First-principles data

Formula; Space group; Functional; Remark; Result
AsSe2; No. 5; r²SCAN+rVV10; -; "conventional cell volume (24 atoms) 635.5 Å³; volume per atom 26.48 Å³"
1T-ZrS2; P-3m1; r²SCAN+rVV10; -; "conventional cell volume 68.55 Å³; number of atoms in the cell 3"
SrYB2O6; R-3; GGA-PBEsol; -; "conventional cell volume (hexagonal axes) 393.7 Å³; number of atoms in the cell 30"
Ag2HgGeS4; No. 121; vdW-DF; -; "conventional cell volume 404.2 Å³; number of formula units Z 2; volume per atom 25.26 Å³"
CrIr2; No. 63; SevenNet-0 (machine-learned potential); -; conventional cell volume (12 atoms) 164.3 Å³
Fe4CoNi3; Fmm2; SevenNet-l3i5 (machine-learned potential); not the ground state; conventional cell volume (32 atoms) 347.7 Å³
Al3N2As; No. 119; r²SCAN; -; conventional cell volume (Z = 2) 164.0 Å³
Pb2SnZnS4; No. 6; MS2; -; conventional cell volume (8 atoms) 219.2 Å³
MgZnTe2; No. 156; GGA-PBEsol; -; conventional cell volume (4 atoms) 121.9 Å³
IrMoO4; No. 65; PET-OMat-S (machine-learned potential); not the ground state; conventional cell volume (Z = 2) 137.1 Å³
LaBiS; No. 129; GGA-PBEsol; -; "conventional cell volume 162.0 Å³; number of formula units Z 2; volume per atom 27.00 Å³"
AgHg4O4F; C2/c; r²SCAN+rVV10; -; "conventional cell volume 625.6 Å³; number of atoms in the cell 40"
PtSiGe; No. 31; OFR2; -; "conventional cell volume 99.96 Å³; number of formula units Z 2"
WIr5; No. 38; r²SCAN; -; "conventional cell volume 174.1 Å³; number of formula units Z 2"
Y2AuPd; No. 225; MS2; -; conventional cell volume (16 atoms) 352.5 Å³
SrSn4; I4/mmm; HSE; -; "conventional cell volume 313.7 Å³; number of formula units Z 2"
InGa3Al4N8; No. 8; PET-OMAD-S (machine-learned potential); -; "conventional cell volume 364.8 Å³; number of formula units Z 2"
HfZr6Se8; No. 225; r²SCAN; -; "conventional cell volume 1280 Å³; number of formula units Z 4"
Cr2CoB2; No. 71; r²SCAN; -; "conventional cell volume 88.10 Å³; number of formula units Z 2; volume per atom 8.810 Å³"
FePt2; No. 71; EAM (force field); doubtful: it relaxed to a cell whose proportions differ from the given one's by over 8%; "conventional cell volume (Z = 2) 80.94 Å³; volume per atom 13.49 Å³"
FeCu2Al4; No. 160; r²SCAN; -; "conventional cell volume (hexagonal axes) 571.3 Å³; number of formula units Z 6"
perovskite RbCoF3; -; PET-OMat-S (machine-learned potential); -; conventional cell volume (Z = 1) 73.14 Å³
RhNi3Si2; No. 26; r²SCAN; -; "conventional cell volume 137.7 Å³; number of formula units Z 2"
Na6CSe; No. 187; MACE-MPA-0 (machine-learned potential); -; "conventional cell volume 186.7 Å³; number of formula units Z 1; volume per atom 23.34 Å³"